Computed values

GGA-PBE run on MgZnO2 [No. 166] finished: unit-cell volume (hexagonal axes) = 118.7 Å³, number of formula units Z = 3
r2SCAN+D3(BJ) run on InGa4BP6 [No. 156] finished: cell volume V (12 atoms) = 233.3 Å³
PET-OMat-S (machine-learned potential) run on Mn2NiMgAl4 [Pmmm] finished: cell volume V (8 atoms) = 112.6 Å³
PET-OMat-S (machine-learned potential) run on ScVO3 [R-3] finished: cell volume V (hexagonal axes) = 340.5 Å³, number of formula units Z = 6
r²SCAN run on Ca2Ge [Pnma] finished: cell volume (Z = 4) = 333.5 Å³, volume per atom = 27.79 Å³
GGA-PBEsol run on Co3GaAl3 [No. 166] finished: unit-cell volume (hexagonal axes, Z = 3) = 269.6 Å³
r²SCAN run on MgTi4N2 [No. 160] finished: cell volume (hexagonal axes, 21 atoms) = 286.9 Å³
GGA-PBE run on RbNaFe2O4 [No. 7] finished: volume of the conventional unit cell = 265.9 Å³, number of formula units Z = 2
HSE run on CaO [No. 194] finished: unit cell volume = 111.0 Å³, number of atoms in the cell = 8
HSEsol run on Cs2SrPbI6 [No. 123] finished: unit cell volume = 502.4 Å³, number of formula units Z = 1
r2SCAN+SOC run on PbSnO3 [Fd-3m] finished: unit cell volume (Z = 16) = 1198 Å³
PET-OMat-S (machine-learned potential) run on Ni6SiGe2 [P-6] finished: cell volume (9 atoms) = 105.1 Å³, volume per atom = 11.68 Å³
r²SCAN run on YAlSi [No. 63] finished: unit cell volume = 235.0 Å³, number of formula units Z = 4, volume per atom = 19.58 Å³
SevenNet-0 (machine-learned potential) run on UFe4C4 [I4/m] finished: cell volume (18 atoms) = 183.2 Å³
r2SCAN-L run on V2CP MAX phase [No. 194] finished: cell volume V (Z = 2) = 89.02 Å³, volume per atom = 11.13 Å³
r²SCAN run on Mg7Pd2Zn2 [No. 12] finished: conventional cell volume (22 atoms) = 400.0 Å³